We ran DFT-r2SCAN on LuRuGa₂ in P2₁/m and found that its unit cell volume (8 atoms) is 138.3 Å³.
We ran DFT-HSE06 on CaWO₄ (calcium tungstate) in P2/c and found that its conventional cell volume is 156.2 Å³ and its number of atoms in the cell is 12.
We ran SevenNet-l3i5 (machine-learned potential) on Al₄CO₄ (aluminum tetraoxycarbide) in Cmc2₁ and found that its volume of the unit cell is 456.6 Å³, its number of formula units Z is 4 and its volume per atom is 12.68 Å³.
When chalcopyrite copper indium diselenide is calculated with DFT (LDA), the unit cell volume is 379.4 Å³, the number of atoms in the cell is 16 and the volume per atom is 23.71 Å³.
When Fe3Sn in P63/mmc is calculated with PET-OMat-S (machine-learned potential), the unit cell volume is 111.2 Å³, the number of atoms in the cell is 8 and the volume per atom is 13.90 Å³.
We ran WC on MnCoNiMg in F4̄3m and found that its volume of the conventional unit cell is 193.9 Å³, its number of formula units Z is 4 and its volume per atom is 12.12 Å³.
When Mo₂Ni₇ in C2/m is calculated with EAM (force field) (remark: doubtful: it relaxed to a cell whose proportions differ from the given one's by over 8%), the conventional cell volume is 219.5 Å³ and the number of atoms in the cell is 18.
We ran DFT-r2SCAN on Ca2La2O5 in Cmcm and found that its volume of the unit cell (Z = 4) is 565.9 Å³.
When YCuSe₂ in P2/m is calculated with PET-OMat-S (machine-learned potential), the unit cell volume (Z = 2) is 186.4 Å³ and the volume per atom is 23.30 Å³.
When Y₂Pd₂Ge in Immm is calculated with MACE-MPA-0 (machine-learned potential), the unit cell volume (10 atoms) is 209.8 Å³.
When C14H4I6N4 in P-1 is calculated with rVV10, the volume of the conventional unit cell is 517.0 Å³, the number of atoms in the cell is 28 and the volume per atom is 18.47 Å³.
We ran DFT-HSE06 on Ni₃In in P6₃/mmc (remark: doubtful) and found that its cell volume V is 105.1 Å³ and its number of atoms in the cell is 8.